Co6GeW (Fm-3m, #225) by DFT-r2SCAN -> net moment per formula unit 0.00 μB
Ba2EuO6Ru (C2/m, #12) by DFT-r2SCAN -> net moment per formula unit 0.00 μB
BaTi12Se16 (P-1) by DFT-r2SCAN -> net moment per formula unit 0.00 μB
CoGaNi3 (Cmmm, #65) by DFT-r2SCAN -> net moment per formula unit 3.03 μB
Na2O8P2V (P4bm, #100) by DFT-r2SCAN (remark: other calculations of this phase find no net moment) -> net moment per formula unit 1.00 μB
Li2MgN2Zn (P-4m2, #115) by DFT-HSE06 -> net moment per formula unit 0.00 μB
LiOsGe (Pnma) by DFT-r2SCAN -> net moment per formula unit 0.00 μB
Co3Ru (P-6m2, #187) by DFT (LDA) (remark: other calculations of this phase find no net moment) -> net moment per formula unit 3.67 μB
Ba2PrSbO6 (Fm-3m) by DFT-PBEsol (remark: another spin order may be lower) -> net moment per formula unit 2.0 μB
Re2Rh (Cmcm, #63) by r²SCAN+rVV10 -> net moment per formula unit 0.00 μB
Fe2O5Ti (Cmcm, #63) by r²SCAN+U+rVV10 -> net moment per formula unit 0.00 μB
SrIrSn (P4/nmm) by DFT-PBE -> net moment per formula unit 0.00 μB
CuFe3O6 (Pc, #7) by DFT-r2SCAN -> net moment per formula unit 0.00 μB
CoCr3CuTe6 (P312, #149) by DFT-r2SCAN -> net moment per formula unit 10.12 μB
AgAu2Ga2O6Sc (C2/m, #12) by DFT-r2SCAN -> net moment per formula unit 0.00 μB
RhCo (R-3m) by DFT-PBEsol (remark: another spin order may be lower) -> net moment per formula unit 2.23 μB